Computed values

Calculations on Fe7Pd (Cmmm) with GGA-PBE yield a unit-cell volume (Z = 2) of 194.6 Å³.

Calculations on ScGa2AlN4 (P3m1) with PET-OMAD-S (machine-learned potential) yield a volume of the unit cell (8 atoms) of 94.64 Å³.

With r²SCAN, we obtain for MgIn7 (Fm-3m) a unit cell volume (32 atoms) of 808.2 Å³.

With r²SCAN, we obtain for HfTiTaNb (P4mm) a volume of the conventional unit cell (4 atoms) of 76.16 Å³.

Calculations on rutile MgF2 (P4_2/mnm) with GGA-PBE yield a volume of the conventional unit cell of 67.67 Å³ and a number of formula units Z of 2.

With HSE, we obtain for Hf2Zr2CN3 (P4mm) a volume of the conventional unit cell (8 atoms) of 95.95 Å³.

With r²SCAN+rVV10, we obtain for Ba5Ag2N (Fmmm) a conventional cell volume (Z = 4) of 1255 Å³.

With GGA-PBEsol, we obtain for ZnCdO2 (P4/mmm) a conventional cell volume of 46.42 Å³, a number of formula units Z of 1 and a volume per atom of 11.60 Å³.

With GGA-PBEsol, we obtain for BaSrTi2O6 (Fm-3m) a conventional cell volume (40 atoms) of 486.4 Å³.

Calculations on FeIrNiGa (F-43m) with r²SCAN+rVV10 yield a volume of the unit cell (16 atoms) of 203.1 Å³.

With r²SCAN, we obtain for ordered Mo0.625W0.375 (Cmmm) a unit cell volume of 251.8 Å³, a number of atoms in the cell of 16 and a volume per atom of 15.74 Å³.

Calculations on PbHf2SiO8 (Imm2) with PET-OMat-S (machine-learned potential) yield a volume of the unit cell of 286.3 Å³ and a number of atoms in the cell of 24.

With r²SCAN, we obtain for NbCoPt2 (Pmmn) a conventional cell volume of 117.7 Å³ and a number of formula units Z of 2.

Calculations on SrNi2P2 (I4/mmm) with r²SCAN yield a volume of the unit cell (Z = 2) of 168.1 Å³.

Calculations on MnWMoO6 (Pc) with r²SCAN+U yield a unit cell volume of 208.3 Å³ and a number of formula units Z of 2.

Calculations on Co5Cu2 (Immm) with EAM (force field) yield a conventional cell volume of 158.4 Å³ and a number of formula units Z of 2.

With r²SCAN, we obtain for LaMg2Zn4 (P4/nmm) a volume of the unit cell of 275.1 Å³ and a number of formula units Z of 2.

With r²SCAN+rVV10, we obtain for Al2Te3 (P2_1/c) a volume of the conventional unit cell (Z = 4) of 666.4 Å³.

With HSE, we obtain for NbRhSb (F-43m) a unit-cell volume of 233.3 Å³ and a number of atoms in the cell of 12.

With r²SCAN+D3(BJ), we obtain for Ca2CdI6 (P-31m) a cell volume (Z = 1) of 352.6 Å³.

With GGA-PBEsol, we obtain for ordered Mg0.5Hg0.5Te (R3m) a unit cell volume (hexagonal axes) of 407.8 Å³ and a number of atoms in the cell of 12.

Calculations on Ag5Au2SnSb (Imm2) with r²SCAN (remark: doubtful: it relaxed to a cell whose proportions differ from the given one's by over 8%) yield a cell volume of 373.4 Å³, a number of atoms in the cell of 18 and a volume per atom of 20.75 Å³.

With r²SCANh, we obtain for Ruddlesden-Popper Ba2ZrO4 a cell volume V of 235.9 Å³, a number of formula units Z of 2 and a volume per atom of 16.85 Å³.

Calculations on Cu3CrF6 (I4/mmm) with PBE+U yield a unit cell volume (20 atoms) of 263.2 Å³ and a volume per atom of 13.16 Å³.